Computed values

Calculations on tetragonal Mg2MnWN4 in I4/mmm with DFT (r2SCAN) yield a net magnetic moment of 0.00 μB per formula unit. With DFT (r2SCAN), we obtain for tetragonal vanadyl phosphate (VO(PO4)) in P4/n a magnetic moment of 0.00 μB/formula unit. Calculations on Cu2AlS3 in Cc with DFT (r2SCAN) yield a magnetic moment per formula unit of 0.00 μB. With DFT (r2SCAN), we obtain for KAu2Tl in Pmma a magnetic moment of 0.00 μB per formula unit. With DFT (PBEsol), we obtain for monoclinic Ag2Sb2MnSe6 in C2/c (remark: another spin order may be lower) a net moment m per formula unit of 3.10 Bohr magnetons. Calculations on rhombohedral Ir3Ni in R-3m with MVS yield a total spin moment of 1.07 μB per formula unit. With r²SCAN+U+rVV10, we obtain for monoclinic Tl2MnUCl8 in P2/m a net moment m per formula unit of 7.00 Bohr magnetons. Calculations on tetragonal FeAgO4 in I-4 with MN15-L (remark: another spin order may be lower) yield a magnetic moment of 1.17 μB per formula unit. Calculations on Ca2NbO4F in Pnma with hybrid DFT (HSE06) yield a magnetic moment of 0.00 μB per formula unit. Calculations on cubic MoCo in Pm-3m with DFT (PBEsol) (remark: not the ground state) yield a magnetic moment of 1.87 μB per formula unit. With DFT (r2SCAN), we obtain for triclinic CuSb2As2I in P-1 a total spin moment of 0.00 μB/formula unit. Calculations on Heusler Ni2TiGa in Fm-3m with OFR2 yield a magnetic moment of 0.00 μB per formula unit.